compound  symmetry  case  functional  remark  result
gallium orthoniobate  P1, triclinic  -  AM05  -  computed smallest direct gap 2.463 eV
Ca$_8$Ag$_2$In  Cm, monoclinic  -  DFT-r2SCAN  -  shear modulus 11.4 GPa; Young's modulus 29.8 GPa; Poisson ratio 0.31; density 2.99 g/cm³; hydrostatic bulk modulus 25.1 GPa; universal anisotropy index 0.61
Sr$_2$Np$_2$N$_5$  Ima2, orthorhombic  -  DFT-HSE06  -  computed least direct gap 1.80 eV
Co(IO3)2  P21  at 600 K  DFT-r2SCAN  -  lattice thermal conductivity (a) 1.5 W/(m K); lattice thermal conductivity (b) 0.86 W/(m K); lattice thermal conductivity (c) 1.5 W/(m K)
Fe$_5$Sn(PO$_4$)$_6$  R3, rhombohedral  -  r²SCAN+U  -  net spin moment (with spin-orbit coupling) 4.00 μB per formula unit
scheelite-type SrMoO4  I41/a  H substituting for O, 2.5% H  DFT-PBEsol  -  net spin moment of the cell 1 μB
Al4As3Sb  R3m  -  PET-MAD-S 1.6 (machine-learned potential)  -  bulk modulus 63 GPa
RuCuP  F-43m, cubic  -  BLYP  -  lowest optical phonon at the zone centre (negative if imaginary) 189.4 cm⁻¹
Ag$_2$AuGe  F-43m, cubic  Au-197 Moessbauer spectrometry  DFT-r2SCAN  -  quadrupole splitting (Au) 0.00 mm/s
NbS$_4$I  C2/c, monoclinic  -  r²SCAN+rVV10  -  absorption of a small sphere in water (400 to 700 nm) 9.5 μm²/μm³; absorption of a small sphere in water (700 to 1350 nm) 8.3 μm²/μm³
Y$_4$GaN$_5$  Immm, orthorhombic  on the lattice of Sc4GaN5  DFT-PBEsol  -  lowest optical phonon at the zone centre (negative if imaginary) -201.5 cm⁻¹
Ca$_2$SnGe$_2$  P4/mbm, tetragonal  -  PBEsol + SOC  -  superconducting gap 0.12 meV; London penetration depth 58 nm; coherence length 740 nm; Sommerfeld coefficient with phonon enhancement 6.8 mJ/(K² mol of formula units); states of both spins at Fermi level 0.39 per eV per atom; plasma energy 4.1 eV
Sr$_2$O(CN$_2$)  R-3m, rhombohedral  -  DFT-r2SCAN  -  rms displacement at 298 K (N, c) 0.087 Å; rms displacement at 298 K (N, perpendicular to c) 0.120 Å
Ba$_2$Zn$_3$Ga$_2$  C2/m, monoclinic  -  DFT-r2SCAN  -  states at the Fermi level per eV per atom of its element (Ba 5d) 0.90; states at the Fermi level per eV per atom of its element (Zn 3d) 0.010; states at the Fermi level per eV per atom of its element (Ga 4s) 0.038; states at the Fermi level per eV per atom of its element (Ga 4p) 0.76
zinc-blende manganese(II) telluride(100) slab  -  -  r²SCAN+rVV10  may be polar  surface energy 1.52 J/m2
SrAg8Ga4  I4/mmm  -  DFT-r2SCAN  -  colour CIELAB (L*) 89; colour CIELAB (a*) 0.00; colour CIELAB (b*) 2; colour CIELAB (C*) 2
C8H16N2O8S2  P21/c  -  r²SCAN+rVV10  -  formation energy -0.59 eV/atom
NbAu$_2$Zn  P4/mmm, tetragonal  -  DFT-r2SCAN  -  shear modulus 48.8 GPa; Young's modulus 133 GPa; Poisson ratio 0.36; density 13.9 g/cm³; hydrostatic bulk modulus 160 GPa; universal anisotropy index 1.1
IrGe(100) slab  Pnma, orthorhombic  8.3 Å film  HISS+SOC  -  work function 4.95 eV
ScNi$_4$Al  F-43m, cubic  -  DFT-r2SCAN  -  reflectance (450 nm) 50 %; reflectance (550 nm) 51 %; reflectance (633 nm) 57 %; reflectance (650 nm) 59 %
B$_3$N$_2$As  I-4m2, tetragonal  at 5 GPa  PET-OMat-S+D3(BJ) (machine-learned potential)  -  volume 7.9 Å³/atom
Ag$_2$ScTi$_2$S$_6$  P-31m, trigonal  -  DFT-r2SCAN  -  formation energy -1.30 eV/atom
terbium oxide telluride  I4/mmm, tetragonal  -  DFT-r2SCAN  -  field gradient Vzz (O) 0.79 ×10²¹ V/m²; field gradient's asymmetry (O) 0.00; quadrupole coupling size (O) 0.487 MHz; highest NQR line (O) 0.146 MHz
Zr$_5$Ge$_2$Te  I4/mcm, tetragonal  -  DFT-r2SCAN  -  mean interband ε2 from 800 to 2500 nm 32